DFT results

Crystal, Symmetry, Functional, Result
TiNiGa intermetallic, P-62m, DFT (r2SCAN), unit-cell volume (9 atoms) 122.4 Å³
calcium strontium zirconium oxide CaSrZr₂O₆, Pmm2, DFT (PBE), unit-cell volume (10 atoms) 145.9 Å³; volume per atom 14.59 Å³
Ti2Hg2C, P-3m1, DFT (r2SCAN), unit-cell volume (5 atoms) 80.65 Å³; volume per atom 16.13 Å³
Sn3SbAs, R-3m, r²SCAN+rVV10, unit-cell volume (hexagonal axes) 3245 Å³; number of formula units Z 24
calcium palladium hydride CaPd₂H₂, Imm2, DFT (r2SCAN), unit-cell volume (Z = 2) 125.5 Å³; volume per atom 12.55 Å³
MgRhSn₄ intermetallic, I4/mcm, r²SCAN+rVV10, unit-cell volume 528.5 Å³; number of atoms in the cell 24
Cd₂NiC₁₀N₄O₈H₁₄Cl₄, P-1, DFT (PBEsol), unit-cell volume (43 atoms) 516.9 Å³; volume per atom 12.02 Å³
hafnium zirconium niobium hydride Hf₂Zr₂Nb₃H, I-4m2, DFT (r2SCAN), unit-cell volume 298.1 Å³; number of atoms in the cell 16; volume per atom 18.63 Å³